Q: What does optB88-vdW give for ZrPdAuIn (F-43m)?
A: The unit cell volume is 301.7 Å³ and the number of formula units Z is 4.